Simulation summary

| compound | symmetry | theory | remark | result |
|---|---|---|---|---|
| ZrNi3(10-11) deposited on B6As(01-12) | - | r2SCAN+rVV10 | this method failed a lab check: work of separation | work of separation 4.14 J/m2 |
| ordered Mg0.5Hg0.5S | Pna21, orthorhombic | r2SCAN | - | bulk modulus B 59 GPa |